Computed values

Crystal  Symmetry  Theory  Remark  Result
PbCuFeS₃  Cc, monoclinic  r²SCAN  -  cell volume 531.1 Å³; number of formula units Z 4
half-Heusler LaPtBi  F4̄3m, cubic  SevenNet-0 (machine-learned potential)  -  cell volume (12 atoms) 339.4 Å³
tetragonal BaNi2As2  I4/mmm  MACE-MPA-0 (machine-learned potential)  -  unit cell volume 202.0 Å³; number of formula units Z 2; volume per atom 20.20 Å³
MgLaRu  P6̄2m, hexagonal  r²SCAN  -  conventional cell volume (9 atoms) 198.0 Å³
La3Y5Bi4As2Te2  Cm  PBEsol  -  cell volume (32 atoms) 956.2 Å³; volume per atom 29.88 Å³
YZrP₂  C2/m, monoclinic  r²SCAN  -  unit cell volume (Z = 2) 163.5 Å³; volume per atom 20.44 Å³
Na₃Ru₂P₂  I4/mmm, tetragonal  r²SCAN  -  unit cell volume (14 atoms) 296.1 Å³
CdMnS₂  P3m1, trigonal  PBEsol  not the ground state  unit cell volume (Z = 1) 91.78 Å³; volume per atom 22.95 Å³
Mo₅Ge₃  P6₃/mcm, hexagonal  revPBE  -  unit-cell volume 250.1 Å³; number of formula units Z 2
Al2Si2O7  C2/c  MACE-MPA-0 (machine-learned potential)  -  unit cell volume (44 atoms) 478.8 Å³
CSi7  R3  PBEsol  -  unit cell volume (hexagonal axes) 373.4 Å³; number of atoms in the cell 24
Rb₂SrCaF₆  Fm3̄m, cubic  PBE  -  volume of the conventional unit cell 802.4 Å³; number of formula units Z 4
ordered Hf₀.₅Ti₀.₅Ni₃  P6̄m2, hexagonal  r²SCAN  -  unit cell volume 96.07 Å³; number of atoms in the cell 8; volume per atom 12.01 Å³
LaAuZnAl2  I-4m2  SOGGA  -  unit-cell volume (10 atoms) 198.8 Å³; volume per atom 19.88 Å³
In₄N₃P  P4̄3m, cubic  r²SCAN+D3(BJ)-ATM  -  unit-cell volume 141.5 Å³; number of atoms in the cell 8
cubic CsPbBr3  Pm-3m  r²SCAN  -  conventional cell volume 210.0 Å³; number of atoms in the cell 5
CuAgCdSiSe₂Te₂  P1, triclinic  r²SCAN  -  conventional cell volume (Z = 1) 213.6 Å³; volume per atom 26.70 Å³
PtPdGe₂  Pmn2₁, orthorhombic  PBE  -  unit-cell volume 133.8 Å³; number of atoms in the cell 8
Mg₂Hg₅STe₆  Cm, monoclinic  HSE06  doubtful: two programs disagree under PBEsol  volume of the conventional unit cell 932.9 Å³; number of atoms in the cell 28; volume per atom 33.32 Å³
Nb2Te2S  C2/m  PBEsol  -  unit-cell volume (Z = 4) 427.5 Å³
YMg₃N₃  P3̄1m, trigonal  r²SCAN  -  volume of the conventional unit cell (Z = 2) 187.9 Å³
HfZr₂CN₂  P3̄m1, trigonal  PBE  -  volume of the unit cell (6 atoms) 74.37 Å³
HfNiAs  P6₃/mmc, hexagonal  r²SCAN  -  unit cell volume (Z = 4) 193.4 Å³
WSe₃  Im3̄, cubic  PBEsol  -  conventional cell volume 693.1 Å³; number of formula units Z 8; volume per atom 21.66 Å³
BeZn₃S₄  R3m, rhombohedral  PET-OMat-S (machine-learned potential)  -  unit-cell volume (hexagonal axes, Z = 3) 450.4 Å³; volume per atom 18.77 Å³
SnMo₃SSe₇  P3m1, trigonal  rVV10  -  cell volume V (Z = 1) 266.1 Å³
ordered Sn₀.₅Ge₀.₂₅Si₀.₂₅  P3m1, trigonal  PET-OMAD-S (machine-learned potential)  -  conventional cell volume 110.2 Å³; number of atoms in the cell 4; volume per atom 27.56 Å³
Ir₂ZnGe  P4/mmm, tetragonal  r²SCAN  -  cell volume V (Z = 1) 55.20 Å³
Lu₂IrH₃I₂  P3m1, trigonal  PBE  -  cell volume 173.8 Å³; number of formula units Z 1
CoNi₄Al₅  P4/m, tetragonal  MACE-MPA-0 (machine-learned potential)  -  unit cell volume (10 atoms) 119.3 Å³
Hf2NbMn8Al  P3m1  r²SCAN  -  cell volume (Z = 1) 179.2 Å³; volume per atom 14.93 Å³
TiNiGe  P6̄2m, hexagonal  HSEsol  -  volume of the unit cell (Z = 3) 119.4 Å³; volume per atom 13.26 Å³